{"formula": "ordered BeSiP1.5Sb0.5", "sg": "C2", "xc": "HSE06", "volume [Å³ per atom]": 18.2}
{"formula": "PrBi2O4Cl", "sg": "P4/mmm", "case": "T = 300 K", "xc": "r²SCAN", "cubic forces at classical thermal displacements percent of harmonic": 15, "four phonon percent of heat carrying phonons scattering": 13, "tunnelling percent of conductivity": 4}
{"formula": "MgAgInTe3", "sg": "Cm", "xc": "GGA-PBEsol", "formation energy [eV per atom]": -0.40}
{"formula": "P4/mmm FePd(100) on Pm-3n V3Ge(110)", "xc": "r²SCAN+rVV10", "work of separation [J/m²]": 4.81, "shortest distance across [Å]": 2.34, "contact potential [eV]": 0.287}
{"formula": "alpha-aluminium oxide", "sg": "R-3c", "case": "aluminum vacancy neighboring a carbon-on-aluminum substitution (V_Al–C_Al)", "xc": "HSE06", "remark": "C_Al–v_Al(-3) may not be converged", "net spin moment (charge -3) [μB]": 1}
{"formula": "a-Se0.52Ge0.48", "xc": "r²SCAN with HSE06's shift", "remark": "a learned potential made the glass", "refractive index at 1550 nm": 3.400}
{"formula": "Ca3Te2", "sg": "R-3m", "xc": "r²SCAN+rVV10", "width of hyperbolic range [eV]": 0.84, "mean interband ε2 from 800 to 2500 nm": 3.5}
{"formula": "a-Ni0.52B0.4P0.08", "xc": "r²SCAN", "remark": "a learned potential made the glass; this method failed its lab check", "total thermal conductivity (600 K) [W/(m K)]": 8.32}